Calculated properties

- K2Pb(OH)6 [R-3], F substitutional on O (F(O)), atomic chemical potentials pinned by the products of host decomposition: r2SCAN with HSE06 band edges formation energy with Fermi level at valence band top (charge +1) -1.82 eV, formation energy with Fermi level at valence band top (charge -1) 4.19 eV, formation energy with Fermi level at valence band top (charge -2) 8.13 eV, formation energy with Fermi level at valence band top (charge -3) 11.93 eV
- CdSbS2Cl [Pnma], N on S's site, site 4c at 0.24 0.25 0.33, in the growth that favours it most: r2SCAN with HSE06 band edges (remark: further charges may be stable) formation energy with Fermi level at valence band top (charge -1) 3.73 eV